## Cr$_5$Rh (Cmmm, #65)
r²SCAN results
permittivity at 633 nm (ε1): 2.7
permittivity at 633 nm (ε2): 24

## NbV$_3$Cr$_4$ (P4/mmm, #123)
r²SCAN results
permittivity at 633 nm (ε1): 18
permittivity at 633 nm (ε2): 23

## Ni$_5$RhZn$_4$ (P4/mmm, #123)
r²SCAN results
permittivity at 633 nm (ε1): -13
permittivity at 633 nm (ε2): 20

## MnCoRh$_4$Ga$_2$ (P4/mmm, #123)
r²SCAN results
permittivity at 633 nm (ε1): 3.6
permittivity at 633 nm (ε2): 26

## Y$_3$Pd$_2$AuIn$_3$ (P$\bar{6}$2m, #189)
r²SCAN results
permittivity at 633 nm (ε1): 2.9
permittivity at 633 nm (ε2): 21

## Mg$_2$AgZn$_3$ (Fmmm, #69)
r²SCAN results
permittivity at 633 nm (ε1): -13
permittivity at 633 nm (ε2): 29

## GaNb$_2$S$_4$ (Imm2, #44)
r²SCAN results
permittivity at 633 nm (ε1): 14
permittivity at 633 nm (ε2): 2.5

## WMo$_2$ (Cmcm, #63)
r²SCAN results
permittivity at 633 nm (ε1): 3.7
permittivity at 633 nm (ε2): 30

## CaY$_4$In$_5$ (P4/mmm, #123)
r²SCAN results
permittivity at 633 nm (ε1): -3.9
permittivity at 633 nm (ε2): 24

## PtVS$_2$ (P6$_3$/mmc, #194)
r²SCAN results
permittivity at 633 nm (ε1): 7.5
permittivity at 633 nm (ε2): 14

## CaNiCu2 (R-3m)
r²SCAN results
permittivity at 633 nm (ε1): -4.6
permittivity at 633 nm (ε2): 15

## Y4RhCu2Zn (R-3m)
r²SCAN results
permittivity at 633 nm (ε1): -1.3
permittivity at 633 nm (ε2): 8.6